With r²SCAN, we obtain for monoclinic iridium bismuth antimonide IrBiSb (P2₁/c) a cell volume V of 289.0 Å³ and a number of formula units Z of 4.

Calculations on CdSn4SeTe4 (I4mm) with HISS yield a cell volume V of 606.5 Å³ and a number of formula units Z of 2.

With PET-MAD-S 1.6+D3(BJ) (machine-learned potential), we obtain for monoclinic ordered Hf₀.₈Zr₀.₂S₂ (C2/m) a cell volume V (30 atoms) of 672.9 Å³.

Calculations on rhombohedral yttrium aluminum iodide YAl₃I₁₂ (R3c) with r²SCAN+rVV10 yield a cell volume V (hexagonal axes, 96 atoms) of 3863 Å³.

Calculations on monoclinic intermetallic La₃YAu₄Pb₄ (C2/m) with BEEF-vdW yield a cell volume V of 671.5 Å³ and a number of formula units Z of 2.

With PBEsol+D3, we obtain for cubic barium silicide BaSi₂ (P4₃32) a cell volume V of 293.0 Å³ and a number of formula units Z of 4.

Calculations on orthorhombic intermetallic MoAg (Pmma) with r²SCAN yield a cell volume V of 64.99 Å³ and a number of formula units Z of 2.

With HISS, we obtain for orthorhombic intermetallic Lu₂Co₂Al (Immm) (remark: doubtful: it relaxed to a cell whose proportions differ from the given one's by over 8%) a cell volume V (10 atoms) of 171.4 Å³.

Calculations on LiCuO2 (R-3m) with r²SCAN yield a cell volume V (hexagonal axes, Z = 3) of 102.6 Å³.

With GGA-PBEsol, we obtain for MgSc2HfO6 (R-3) a cell volume V (hexagonal axes) of 360.7 Å³ and a number of formula units Z of 3.

Calculations on orthorhombic intermetallic Fe₂Pt₅Ga (Pbam) with r²SCAN yield a cell volume V of 232.2 Å³, a number of formula units Z of 2 and a volume per atom of 14.51 Å³.

Calculations on CdI2-type HfSe₂ with PBE+D3(BJ) yield a cell volume V (Z = 1) of 72.60 Å³ and a volume per atom of 24.20 Å³.